Calculations on C40 tantalum disilicide (P6_422) with PBEsol + SOC yield a superconducting gap of 0.067 meV, a London penetration depth of 67 nm, a coherence length of 970 nm, a Sommerfeld coefficient with phonon enhancement of 3.5 mJ/(K² mol of formula units), a states of both spins at Fermi level of 0.36 per eV per atom and a plasma energy of 3.5 eV. Experimentally, it has a Sommerfeld coefficient of 3.21 mJ/(mol K²) (low-temperature specific heat) and a plasma energy of 3.45 eV (optical).